Simulation summary

Task: estimate the the study of a defect (r2SCAN+rVV10, against HSE06's band edges) result for H<sub>i</sub> in CdSnAsP [I2<sub>1</sub>2<sub>1</sub>2<sub>1</sub>].
Answer: defect's formation energy in mid-gap, under the growth that favours it 1.05 eV

Task: estimate the the study of a defect (r2SCAN+rVV10, against HSE06's band edges) result for V<sub>Te</sub> in Sr<sub>4</sub>GeTe<sub>2</sub> [I-42d].
Answer: defect's formation energy in mid-gap, under the growth that favours it 0.33 eV

Q: What does the study of a defect (r2SCAN, against HSE06's band edges) give for N replacing O in DyKO2 [#166]?
A: The defect's formation energy in mid-gap, under the growth that favours it is 1.72 eV.